Computed values

We ran HSE on oxygen-site fluorine in amorphous InGaZnO₄ (mean value for the sites sampled) (remark: this method failed its lab check; a learned potential made the glass; only 2 of 6 sites gave a value) and found that its (-/+) level relative to the valence band maximum is 3.25 eV and its (-/+) level's depth below the conduction band minimum is -0.55 eV.

When germanium-site arsenic in Ge₂SeTe (R3m, No. 160) (3a position with (x, y, z) = (0, 0, 0.17)) is calculated with HSE, the acceptor ionization energy (-/0) is 0.01 eV and the (-/0) level's depth below the conduction band minimum is 0.44 eV.